Computed values

SnBrF [P212121], (012) surface; r2SCAN meta-GGA; surface energy γ: 0.17 J m-2